Formula; Space group; Case; Theory; δIS (Sn, rel. to CaSnO3 or SnO2) [mm/s]; tin quadrupole splitting Δ [mm/s]; EFG Vzz (Sn) [×10²¹ V/m²]; (Vxx − Vyy)/Vzz at the Sn site
Sc3Ni4Sn2; P-3m1; Mössbauer signal from 119Sn nuclei; r2SCAN; 1.36; 0.37; -4.48; 0.00
Ba2InSn; P21/m; Mössbauer signal from 119Sn nuclei; r2SCAN; 1.96; 0.86; -9.54; 0.76
EuHgSn; P63mc; Mössbauer signal from 119Sn nuclei; r2SCAN; 1.99; -0.06; 0.78; 0.00
Y3RhIr2In2Sn; Amm2; Mössbauer signal from 119Sn nuclei; r2SCAN; 1.66; -0.05; 0.61; 0.47
CoInSn; Fddd; 119Sn Mössbauer spectrum; r2SCAN; 2.05; 1.08; -13.0; 0.03
MgMnSn; Pnma; Mössbauer signal from 119Sn nuclei; r2SCAN; 1.78; 0.68; -7.28; 0.91
RbBeSnBr5; C2/c; 119Sn Mössbauer spectrum; r2SCAN+rVV10; 4.23; 0.92; -10.9; 0.28